Simulation summary

PbGeO₃ (#148); r²SCAN; electronic contribution to the dielectric constant from r2SCAN: 3.74
LuZn₃N₃ (#194); r²SCAN; electronic contribution to the dielectric constant from r2SCAN: 7.63
cotunnite-type CaH₂ (#62); r²SCAN; electronic contribution to the dielectric constant from r2SCAN: 4.12
Rb₂AuBi (#63); r²SCAN; electronic contribution to the dielectric constant from r2SCAN: 7.38
PaBO4 (I41/amd); r²SCAN; electronic contribution to the dielectric constant from r2SCAN: 5.05
SrCu2O2 (I41/amd); r²SCAN; electronic contribution to the dielectric constant from r2SCAN: 5.56
anatase (TiO₂); r²SCAN; electronic contribution to the dielectric constant from r2SCAN: 5.99; vs experiment: electronic permittivity 6.25 (anatase, single crystal, from square of refractive index)
Ti(SeO₃)₂ (#205); r²SCAN; electronic contribution to the dielectric constant from r2SCAN: 4.07
Mg₂PbP₂ (#164); r²SCAN; electronic contribution to the dielectric constant from r2SCAN: 12.94
Ca₅P₃H (#193); r²SCAN; electronic contribution to the dielectric constant from r2SCAN: 7.82
TlYTe₂ (#166); r²SCAN; electronic contribution to the dielectric constant from r2SCAN: 8.87
YPaO4 (R-3m); r²SCAN; electronic contribution to the dielectric constant from r2SCAN: 4.89
KMgSb (#129); r²SCAN; electronic contribution to the dielectric constant from r2SCAN: 6.56
NaLi₂NbO₄ (#31); r²SCAN; electronic contribution to the dielectric constant from r2SCAN: 2.87
CsCuF4 (I4/mcm); r²SCAN; electronic contribution to the dielectric constant from r2SCAN: 2.42
Cs₂PbCl₆ (#225); r²SCAN; electronic contribution to the dielectric constant from r2SCAN: 3.16